First-principles data

## Cs2KZn3As3 in P-62m
r2SCAN+rVV10 results
net moment per formula unit: 0.00 μB

## KTeO3 in Fm-3m, No. 225
r2SCAN+rVV10 results
magnetic moment: 0.00 μB/formula unit

## RbHTeO3 in P1, No. 1
r2SCAN meta-GGA results
magnetic moment per formula unit: 0.00 μB

## CuNiVO4 in Cmcm, No. 63
r2SCAN meta-GGA results
total magnetic moment: 0.00 μB/formula unit

## aluminium oxide in P-1, No. 2
r2SCAN meta-GGA results
magnetic moment per formula unit: 0.00 μB

## Co3SbN in Fd-3m, No. 227
DFT (PBEsol) results
remark: the magnetic order is undecided
total magnetic moment: 0.47 μB per formula unit

## ErFe3N4 in Pnma
r2SCAN meta-GGA results
remark: 4f moments left out
net magnetic moment: 0.00 μB/formula unit

## Ni3Fe in I4/mmm, No. 139
DFT (PBEsol) results
net magnetic moment: 4.52 μB per formula unit

## Sr3MnRuO7 in Cmcm
r2SCAN meta-GGA results
total spin moment: 0.00 μB/formula unit

## Cd2Ge2SbAs3 in C2, No. 5
r2SCAN+rVV10 results
total magnetic moment: 0.00 μB per formula unit

## LiPrPtSn in F-43m, No. 216
r2SCAN meta-GGA results
remark: 4f moments left out
magnetic moment: 0.00 μB per formula unit

## Ga2GeO5 in P-1, No. 2
r2SCAN+rVV10 results
net moment: 0.00 μB/formula unit